{"formula": "FeB-type YCu", "sg": "Pnma", "xc": "r²SCAN", "volume of the conventional unit cell (Z = 4) [Å³]": 171.8}
{"formula": "MgTlH3", "sg": "Pm-3m, #221", "xc": "PBE", "volume of the conventional unit cell (Z = 1) [Å³]": 65.88}
{"formula": "KScH2As2O8", "sg": "C2/c, #15", "xc": "r²SCAN+rVV10", "volume of the conventional unit cell (Z = 4) [Å³]": 754.3}
{"formula": "Pb8Sn7WTe16", "sg": "Cm, #8", "xc": "r²SCAN+rVV10", "volume of the conventional unit cell [Å³]": 2086, "number of formula units Z": 2, "volume per atom [Å³]": 32.60}